VIrO4 (space group Cmmm), (100) surface, 6.3 Å film by DFT (LDA) => surface energy 1.23 J/m2
RuCo2 (space group C2/m), (001) surface, 11.4 Å film by DFT-r2SCAN (remark: doubtful: it includes the strain energy of another functional's geometry) => surface energy 2.99 J/m2
Mo2N (space group R-3m), (11-20) surface, 5.8 Å film by PET-MAD-S 1.6 (machine-learned potential) => surface energy 3.03 J/m2
GaAs(110) surface, 6.0 Å thick by WC (remark: doubtful: it includes the strain energy of another functional's geometry) => surface energy 0.72 J/m2; vs expt.: surface energy = 0.87 J/m² ((110) face, fracture energy, fracture experiments)
CrB-type SrGe(010) surface (space group Cmcm) by DFT-PBE => surface energy 0.37 J/m2
Ca3Pb(100) surface (space group Pm-3m) by DFT-PBE => surface energy 0.68 J/m2
YSc2InN4(100) surface (space group I4/mmm), 4.6 Å thick by DFT-PBEsol => surface energy 0.98 J/m2
YPtSb(110) surface (space group F-43m), 11.5 Å thick by DFT-r2SCAN => surface energy 1.24 J/m2